First-principles data

When C<sub>3</sub>H<sub>3</sub>S<sub>2</sub>I [P-1] is calculated with r2SCAN+D4, the decomposition energy ΔE<sub>d</sub> (compound minus competing phases) is 154 meV per atom.

When intermetallic Th<sub>3</sub>NbInSn<sub>4</sub> [Cmcm] is calculated with DFT (r2SCAN), the decomposition energy ΔE<sub>d</sub> (compound minus competing phases) is 30 meV per atom and the DOS(E<sub>F</sub>) is 0.54 per eV per atom.

We ran DFT (r2SCAN) on intermetallic Sr<sub>2</sub>In [I4/mmm] and found that its decomposition energy ΔE<sub>d</sub> (compound minus competing phases) is 41 meV per atom and its DOS(E<sub>F</sub>) is 0.73 per eV per atom.

We ran r2SCAN+U on palladium vanadium fluoride (Pd<sub>3</sub>V<sub>2</sub>F<sub>12</sub>) [R-3] and found that its decomposition energy ΔE<sub>d</sub> (compound minus competing phases) is 82 meV per atom.

When intermetallic FeRh<sub>2</sub>Zn [Fm-3m] is calculated with DFT (r2SCAN), the decomposition energy ΔE<sub>d</sub> (compound minus competing phases) is -27 meV per atom and the DOS(E<sub>F</sub>) is 0.37 per eV per atom.

We ran r2SCAN+U on BiMn2O6 [P-31m] and found that its decomposition energy ΔE<sub>d</sub> (compound minus competing phases) is 5 meV per atom.

We ran r2SCAN+rVV10 on indium nitride (In<sub>5</sub>N<sub>3</sub>) [P3m1] and found that its decomposition energy ΔE<sub>d</sub> (compound minus competing phases) is 43 meV per atom and its DOS(E<sub>F</sub>) is 0.18 per eV per atom.

When thallium vanadium oxide (Tl<sub>3</sub>V<sub>5</sub>O<sub>14</sub>) [P31m] is calculated with DFT (r2SCAN), the decomposition energy ΔE<sub>d</sub> (compound minus competing phases) is 32 meV per atom.

We ran r2SCAN+rVV10 on sodium copper telluride (NaCuTe) [P6<sub>3</sub>/mmc] and found that its decomposition energy ΔE<sub>d</sub> (compound minus competing phases) is 24 meV per atom.

When copper beryllium sulfide (CuBeS<sub>2</sub>) [P-4m2] is calculated with r2SCAN+rVV10, the decomposition energy ΔE<sub>d</sub> (compound minus competing phases) is 33 meV per atom and the DOS(E<sub>F</sub>) is 0.39 per eV per atom.

We ran DFT (r2SCAN) on intermetallic CoPd<sub>2</sub>Be<sub>3</sub> [P4/mmm] and found that its decomposition energy ΔE<sub>d</sub> (compound minus competing phases) is 25 meV per atom and its DOS(E<sub>F</sub>) is 0.25 per eV per atom.

When sulvanite Cu<sub>3</sub>NbTe<sub>4</sub> is calculated with DFT (r2SCAN), the decomposition energy ΔE<sub>d</sub> (compound minus competing phases) is -101 meV per atom.

We ran DFT (r2SCAN) on cesium telluride [Fm-3m] and found that its decomposition energy ΔE<sub>d</sub> (compound minus competing phases) is -167 meV per atom.

When intermetallic NaAu<sub>4</sub>Al<sub>4</sub> [I422] is calculated with DFT (r2SCAN), the decomposition energy ΔE<sub>d</sub> (compound minus competing phases) is -27 meV per atom and the DOS(E<sub>F</sub>) is 0.19 per eV per atom.

When Li4CdSb2 [Pmn21] is calculated with r2SCAN+rVV10, the decomposition energy ΔE<sub>d</sub> (compound minus competing phases) is -6 meV per atom.

We ran DFT (PBE) on intermetallic CaZnSn [P6<sub>3</sub>mc] and found that its decomposition energy ΔE<sub>d</sub> (compound minus competing phases) is -58 meV per atom.

When copper(II) sulfide [Fm-3m] is calculated with DFT (PBE), the decomposition energy ΔE<sub>d</sub> (compound minus competing phases) is 124 meV per atom.

We ran DFT (r2SCAN) on half-Heusler LiCdP and found that its decomposition energy ΔE<sub>d</sub> (compound minus competing phases) is -83 meV per atom.

We ran DFT (r2SCAN) on manganese iron iridium germanide (Mn<sub>6</sub>FeIrGe) [Pmn2<sub>1</sub>] and found that its decomposition energy ΔE<sub>d</sub> (compound minus competing phases) is 42 meV per atom.

When NaLuMnSc<sub>2</sub>F<sub>12</sub> [P1] is calculated with DFT (r2SCAN), the decomposition energy ΔE<sub>d</sub> (compound minus competing phases) is 45 meV per atom.

We ran r2SCAN+rVV10 on PdICl [Pca2<sub>1</sub>] and found that its decomposition energy ΔE<sub>d</sub> (compound minus competing phases) is 28 meV per atom.

When intermetallic Sr<sub>2</sub>Y<sub>2</sub>Cu<sub>13</sub> [R-3m] is calculated with DFT (PBE), the decomposition energy ΔE<sub>d</sub> (compound minus competing phases) is 63 meV per atom.

We ran r2SCAN+rVV10 on silver iridium fluoride (AgIrF<sub>6</sub>) [R-3] and found that its decomposition energy ΔE<sub>d</sub> (compound minus competing phases) is -60 meV per atom and its DOS(E<sub>F</sub>) is 0.41 per eV per atom.

We ran r2SCAN+rVV10 on lithium borohydride [Cc] and found that its decomposition energy ΔE<sub>d</sub> (compound minus competing phases) is 8 meV per atom.